Computed values

Q: What does r2SCAN + spin-orbit coupling give for electrons in TlAlF4 [C2/c]?
A: The Seebeck coefficient at 300 K (doping 1e+18 per cm³) is -610 μV/K, the Seebeck coefficient at 300 K (doping 1e+19 per cm³) is -411 μV/K, the Seebeck coefficient at 300 K (doping 1e+20 per cm³) is -216 μV/K and the Seebeck coefficient at 300 K (doping 1e+21 per cm³) is -62 μV/K.